DFT results

| crystal | symmetry | system | theory | theoretical band gap [eV] |
|---|---|---|---|---|
| Fe3GaC2 | P63/mmc | - | HISS | 0.0 |
| LiAg2AsTeS3 | Pmn21 | - | r2SCAN | 0.7 |
| Ag2HgGeTe2S2 | C2 | - | G0W0 with spin-orbit coupling | 0.7 |
| ZrNb2N | P4/nmm | - | HSE06 | 0.0 |
| SrAgF6 | P-1 | - | HSE06 | 2.1 |
| VMo2 | I4/mmm | - | OFR2 | 0.0 |
| ZrNiSi3 | Cmmm | at 12 GPa | HISS+SOC | 0.0 |
| Zn2FeCr3O8 | R-3m | - | HSE06 | 3.4 |